Simulation summary

Crystal  Space group  Method  Result
B1 scandium nitride  -  PET-OMat-S (machine-learned potential)  unit cell volume (8 atoms) 92.22 Å³
silicon carbide  #44  r²SCAN  cell volume 130.6 Å³; number of formula units Z 6
wurtzite InSb  P63mc  r²SCAN  cell volume (Z = 2) 140.9 Å³; volume per atom 35.23 Å³
Ga6Hf3Ir2Zr  #160  GGA-PBEsol  unit-cell volume (hexagonal axes) 583.9 Å³; number of formula units Z 3
ordered Ge0.125Si0.875  #8  Tersoff (force field)  conventional cell volume 325.4 Å³; number of atoms in the cell 16; volume per atom 20.33 Å³
TiIrCoAl  F-43m  optPBE-vdW  unit cell volume 219.0 Å³; number of formula units Z 4; volume per atom 13.69 Å³
titanium orthosilicate  #65  PET-OMAD-S (machine-learned potential)  volume of the unit cell (12 atoms) 109.0 Å³; volume per atom 9.087 Å³
ordered Cd0.4Hg0.6S0.2Se0.8  #160  r²SCAN  cell volume V (hexagonal axes) 856.4 Å³; number of atoms in the cell 30